At the DFT-r2SCAN level, ThCr2Si2-type ScCo2Si2 shows a phonon energy below which half of the resistivity at 77 K lies of 20 meV.
According to DFT-r2SCAN, Sr2Pd3Ag (No. 166) has a phonon energy below which half of the resistivity at 77 K lies of 10 meV.
At the DFT-r2SCAN level, Ba2ZnIn3 (No. 8) shows a phonon energy below which half of the resistivity at 77 K lies of 8.6 meV.
According to DFT-r2SCAN, LuRhAl (No. 62) has a phonon energy below which half of the resistivity at 77 K lies of 10 meV.